Computed values

rhombohedral ordered InAl<sub>0.5</sub>Ga<sub>0.5</sub>O<sub>3</sub> (space group R3), -3% biaxial strain parallel to (0001), zero out-of-plane strain by PBE+D3 -> theoretical smallest direct gap 2.341 eV